compound; symmetry; case; functional; r2SCAN molecular adsorption energy of H2S [eV]
orthorhombic Pd3Te2; Cmcm, #63; (110)-oriented surface; r²SCAN; -0.43